First-principles data

## intermetallic BaLa2PdPt2 (Cmcm, #63)
r2SCAN+rVV10 results
bulk modulus: 53 GPa

## β-PtO2, -3% strain applied along the [001] axis
DFT-r2SCAN results
energy relative to the unstrained cell: 11.52 meV/atom
uniaxial stress, positive in tension: -10.98 GPa

## CsFeCl3·2H2O (Pcca)
r2SCAN+U results
energy above hull: 0.0 meV/atom
density: 2.96 g/cm³

## Sr2YSbO6 (11-20) surface (R-3, #148), 8.8 Å thick
HLE16 results
surface electron affinity: 4.16 eV

## ScInO3 (Pnma), (121) surface, ending in O over 3 O, from the bulk band edges
DFT-r2SCAN results
surface electron affinity: 3.16 eV

## BeMnGa4Se8 (P-4)
DFT-r2SCAN results
hole mass (in the ab plane): 2.1 m_e
hole mass (along c): 1.9 m_e

## ZrTi5C3 (zirconium titanium carbide) (C2/m, #12)
DFT-r2SCAN results
mean Bader basin volume (Zr): 15.8 Å³
mean Bader basin volume (Ti): 12.4 Å³
mean Bader basin volume (C): 15.6 Å³

## Sc6TeSe5 (C2/m)
DFT-r2SCAN results
bulk modulus: 81 GPa

## BaAgAsS3 (001) surface (C2/m, #12), outermost layer Ba, subsurface AsS2, from the bulk band edges
r2SCAN+rVV10 results
surface electron affinity: 3.08 eV

## Ni2AuAgSn4 (C2/m)
DFT-r2SCAN results
energy of formation: -0.13 eV per atom

## Y3SiS2 (Immm, #71)
DFT-r2SCAN results
field gradient Vzz (Si): 0.66 ×10²¹ V/m²
field gradient's asymmetry (Si): 0.28
field gradient Vzz (S): 0.66 ×10²¹ V/m²
field gradient's asymmetry (S): 0.68
quadrupole coupling size (S): 1.11 MHz
highest NQR line (S): 0.597 MHz

## GeSe2 (I-42d)
DFT-HSE06 results
median energy of the optical transitions: 5.674 eV

## K8NaLi3As4 (potassium sodium lithium arsenide) (Imm2, #44)
PET-MAD-S 1.6 (machine-learned potential) results
lowest optical phonon at the zone centre (negative if imaginary): 53.27 cm⁻¹

## Fm-3m Ca(100) on Fm-3m BaO(100)
r2SCAN+rVV10 results
remark: this method failed a lab check: work of separation
work of separation: 1.05 J/m²

## SrPo (Fm-3m), temperature: 300, bands: hse06, carriers: electrons, doping: 19
perturbation theory (r2SCAN) results
electronic permittivity, as AMSET was given it: 6.2

## Ni4Cu3Ge (nickel copper germanide) (Pmma, #51)
DFT-r2SCAN results
electrons per atom (filled shells, Ni 3d): 9.0
band centre from the Fermi level (filled shells, Ni 3d): -1.71 eV
electrons per atom (filled shells, Cu 3d): 9.7
band centre from the Fermi level (filled shells, Cu 3d): -2.99 eV
electrons per atom (filled shells, Ge 4s): 1.5
band centre from the Fermi level (filled shells, Ge 4s): -9.88 eV

## double perovskite Ba2YTaO6 (Fm-3m, #225)
r2SCAN shifted to the HSE06 gap results
onset of direct absorption at 10 per μm: 5.55 eV
direct absorption at 589 nm: 0.00 per μm
efficiency of an ideal solar cell 0.5 μm thick by direct absorption: 0.0 %

## Na3OBr (Pm-3m)
DFT-HSE06 results
theoretical band gap: 3.38 eV

## intermetallic ZrAu2Ga (I4/mmm, #139)
PET-OMAD-S (machine-learned potential) results
lowest optical phonon at the zone centre (negative if imaginary): 87.51 cm⁻¹

## Tl2ScPuSe4 (thallium scandium plutonium selenide) (P2/m, #10)
r2SCAN+rVV10 results
band centre from the valence band top (filled shells, Pu 5f): -0.63 eV
electrons per atom (filled shells, Se 4p): 4.6
band centre from the valence band top (filled shells, Se 4p): -2.70 eV

## Y3As2Te (P-3m1, #164)
r2SCAN+rVV10 results
band centre from the Fermi level (filled shells, Te 5s): -12.51 eV
electrons per atom (filled shells, Te 5p): 4.6
band centre from the Fermi level (filled shells, Te 5p): -4.13 eV

## I41/amd GdVO4 (110)/P63mc CdBr2 (0001) [4H polytype] heterojunction
r2SCAN+rVV10 with HSE06 band edges results
remark: 4f levels left out
valence offset (film less substrate): -1.01 eV
conduction offset (film less substrate): -0.44 eV

## BaDyFe2O5 (barium dysprosium iron oxide) (Pmma, #51)
r2SCAN+U results
elastic constant (C44): 46.5 GPa
elastic constant (C55): 44.0 GPa
elastic constant (C66): 117 GPa

## Cs2RbPaS4 (cesium rubidium protactinium sulfide) (P2/m, #10)
r2SCAN+rVV10 results
band centre from the valence band top (filled shells, Pa 5f): -0.96 eV
electrons per atom (filled shells, S 3p): 4.8
band centre from the valence band top (filled shells, S 3p): -1.37 eV

## intermetallic La4ZnAl (C2/m, #12)
DFT-r2SCAN results
mean Bader basin volume (La): 30.7 Å³
mean Bader basin volume (Zn): 28.9 Å³
mean Bader basin volume (Al): 33.0 Å³

## EuAuAs (europium gold arsenide) (P63/mmc, #194)
DFT-r2SCAN results
bulk modulus: 67 GPa

## AlSiO3 (P-31m)
r2SCAN+rVV10 results
theoretical gap's slope with the logarithm of the volume: -3.42 eV
gap's slope with pressure: 20.6 meV per GPa
theoretical least direct gap's slope with the logarithm of the volume: -3.19 eV

## CsRbH2I4 (I422, #97)
PET-MAD-S 1.6 (machine-learned potential) results
bulk modulus: 9 GPa

## Sr2Rh2As2N (C2/m, #12)
DFT-r2SCAN results
quadrupole coupling size (N): 1.30 MHz
highest NQR line (N): 1.24 MHz

## BaCr2O4 (barium chromium oxide) (Pmmn, #59), temperature: 600 K
r2SCAN+U results
lattice thermal conductivity (a): 9.1 W/(m K)
lattice thermal conductivity (b): 3.4 W/(m K)
lattice thermal conductivity (c): 9.6 W/(m K)

## intermetallic La4Pd3Cu (Pmm2, #25)
DFT-r2SCAN results
interband ε2 (3 eV): 11
interband ε2 (5 eV): 7.3

## C5H16CrN2O4 (P-1)
r2SCAN+rVV10 shifted to the HSE06 gap results
refractive index at 589 nm (at 43° from a): 1.77
refractive index at 589 nm (at 28° from b): 1.79
refractive index at 589 nm (at 47° from a): 1.79